When Sr4Au [Pm-3m] is calculated with r2SCAN, the bare intraband plasma frequency ħω_p is 2.89 eV, the ħω of the lowest plasmon is 4.17 eV, the above-plasmon transparency window width is 0.30 eV, the LSPR quality factor −ε′/ε″ (λ = 633 nm) is 2.0, the total solar absorptance of an opaque surface is 31 % and the daylight transmission at 10 nm thickness is 64 %.

When Sc3Nb [I4/mmm] is calculated with r2SCAN, the formation enthalpy is 0.14 eV per atom.

When PdGaAl [F-43m] is calculated with r2SCAN, the L* is 90, the CIE a* is -3, the color parameter b* is 38 and the C* (CIELAB color) is 38.

We ran r2SCAN+rVV10 on C13H9NO3 [P-1] and found that its ΔE_hull is 307 meV per atom, its atomization energy per atom is 5.30 eV per atom and its crystallographic density Dx is 1.51 g/cm3.

When the (22-1) facet of triclinic ruthenium tetraphosphide (top layer 2 P, then Ru3P8) is calculated with r2SCAN, the occupied surface-state level above the bulk VBM is 0.21 eV, the energy of the lowest unoccupied surface state below the CBM is 0.70 eV and the average surface stress (fxx + fyy)/2 (positive in tension) is 0.7 N/m.

We ran r2SCAN+U on FeGeF4 [Pmn2_1] and found that its ΔE_hull is 142 meV per atom and its crystallographic density Dx is 3.92 g/cm3.

When Y3Sc3CuTe2 [P-62m] is calculated with r2SCAN, the reflectivity at 450 nm is 39 %, the reflectivity at 550 nm is 47 %, the reflectivity at 633 nm is 47 % and the reflectivity at 650 nm is 48 %.

We ran r2SCAN on Co2PdTe4 [Fd-3m] and found that its nearest-neighbour Co–Te distance is 2.55 Å and its nearest-neighbour Pd–Te distance is 2.59 Å.

When CaYAuSe3 [P2_1/m] is calculated with r2SCAN, the K0 is 52 GPa.

We ran r2SCAN+rVV10 on CaMg2Sb2(0001)/GST(0001) and found that its work of separation W_sep is 0.39 J/m^2, its minimum distance across the interface d_min is 2.93 Å and its interfacial dipole energy is -0.07 eV.

We ran r2SCAN on CaAs2O6 [P-31m] and found that its elastic constant C11 is 328 GPa, its elastic constant C12 is 126 GPa, its elastic constant C13 is 59.4 GPa, its elastic constant C33 is 158 GPa, its elastic constant C44 is 53.7 GPa and its elastic constant C15 is 22.0 GPa.

When Nb5S2 [I4/mmm] is calculated with r2SCAN+rVV10, the N_4d(EF) of Nb in states/(eV·Nb atom) is 0.78 and the N_3p(EF) of S in states/(eV·S atom) is 0.16.